Simulation summary

PdCaBN (P4/nmm), electrons
functional: r2SCAN with spin–orbit coupling
remark: The undoped crystal's own electrons and holes change the coefficient by 10 μV/K or more up to 10²⁰ per cm³ at 300 K, up to 10²¹ at 600 K and up to 10²¹ at 900 K, and the second set's often at heavier doping and lower temperature too. Those values hang on the overlap, and on giving electrons and holes the same relaxation time. r2SCAN can close a real gap. HSE06 gives these bands no gap
thermopower at 300 K for a doping level of 1e+18 cm⁻³: -3 μV/K
thermopower at 300 K for a doping level of 1e+19 cm⁻³: -4 μV/K
thermopower at 300 K for a doping level of 1e+20 cm⁻³: -11 μV/K
thermopower at 300 K for a doping level of 1e+21 cm⁻³: -42 μV/K